- Ag3Al5 (space group P-6m2): optB86b-vdW volume of the conventional unit cell (8 atoms) 133.1 Å³